Computed values

formula & symmetry & functional & remark & result \\
\hline
orthorhombic Mg$_{5}$PdAu$_{6}$ & Immm, no. 71 & r²SCAN & - & states at Fermi level with spin-orbit coupling 0.30 per eV per atom \\
monoclinic LaCoC$_{2}$ & Cc, no. 9 & r²SCAN+SOC & The undoped crystal's own electrons and holes change the coefficient by 10 μV/K or more up to 10²⁰ per cm³ at 300 K, up to 10²¹ at 600 K and up to 10²¹ at 900 K, and the second set's often at heavier doping and lower temperature too. Those values, of which some even have their sign reversed, hang on the gap, and on giving electrons and holes the same relaxation time. r2SCAN usually makes a gap too narrow. HSE06 gives these bands a gap of 0.31 eV & undoped conductivity over relaxation time (best conducting, 300 K) 5.4 ×10¹⁸ per Ω m s; undoped conductivity over relaxation time (best conducting, 600 K) 15 ×10¹⁸ per Ω m s; undoped conductivity over relaxation time (best conducting, 900 K) 25 ×10¹⁸ per Ω m s; undoped conductivity over relaxation time (second, 300 K) 3.7 ×10¹⁸ per Ω m s; undoped conductivity over relaxation time (second, 600 K) 11 ×10¹⁸ per Ω m s; undoped conductivity over relaxation time (second, 900 K) 21 ×10¹⁸ per Ω m s \\
HoPO4 & I41/amd & rev-vdW-DF2 & - & elastic constant C33 370 GPa; elastic constant C44 76.9 GPa; elastic constant C66 18.3 GPa \\
monoclinic Ce$_{6}$CO$_{5}$ & C2/m, no. 12 & r²SCAN & - & magnetic moment 0.0 μB per atom \\
tetragonal TeSeO$_{4}$ & P4$_{2}$/m, no. 84 & the Bethe-Salpeter equation (on r²SCAN's bands) & - & binding energy of the lowest singlet exciton by the Bethe-Salpeter equation 0.675 eV; height of the first bright exciton above the lowest singlet 0.000 meV; separation of the lowest singlet from the first that isn't dark 0.000 meV; total oscillator strength of the first bright exciton 5.13 per nm³; best-polarised oscillator strength of the first bright exciton 15.4 per nm³; height of the lowest singlet exciton above the lowest triplet 518.4 meV \\
tetragonal Na$_{3}$MnO$_{4}$ & I-42m, no. 121 & DD-RSH-CAM & - & largest spin moment on one atom 2.617 μB \\
La(0001) [P6$_{3}$/mmc]/ZnS(110) [F-43m] stack & - & r²SCAN+rVV10 & this method failed a lab check: work of separation & work of separation 1.78 J/m² \\
Na3U2PuS6 & C2/m & r²SCAN & - & magnetic moment 0.9 μB per atom \\